First-principles data

r²SCAN run on LaNi2P2 (I4/mmm) finished: cell volume V = 153.8 Å³, number of formula units Z = 2
r²SCAN+rVV10 run on Bi4 Te5 (P-3m1) finished: cell volume V = 948.5 Å³, number of formula units Z = 3
r²SCAN run on NbIrCuAl5 (P3m1) finished: cell volume V (8 atoms) = 124.2 Å³
r²SCAN+U run on O7 Ra2 U2 (Imma) finished: cell volume V = 792.4 Å³, number of formula units Z = 4
HSE run on Be1 C2 Ca1 O6 (I-42d) finished: cell volume V (Z = 4) = 410.4 Å³, volume per atom = 10.26 Å³
GGA-PBEsol run on MgCdCu4O6 (Cm) (remark: doubtful) finished: cell volume V = 289.9 Å³, number of formula units Z = 2
r²SCAN+rVV10 run on S3 Sn2 (P21/m) finished: cell volume V (Z = 2) = 242.0 Å³
RPBE run on Ge1 Ir2 Si1 (Pmn21) finished: cell volume V = 123.7 Å³, number of formula units Z = 2, volume per atom = 15.47 Å³
r²SCANh run on O4 Pb1 Zr1 (P2/c) finished: cell volume V (Z = 2) = 155.8 Å³
GGA-PBE run on CsCl-type LuAu finished: cell volume V (2 atoms) = 44.07 Å³
DFT-LDA run on Mg6 Sb1 Sn1 (Amm2) finished: cell volume V = 367.5 Å³, number of formula units Z = 2
r²SCAN run on La2 Pb1 Si2 (Cmmm) finished: cell volume V = 262.3 Å³, number of atoms in the cell = 10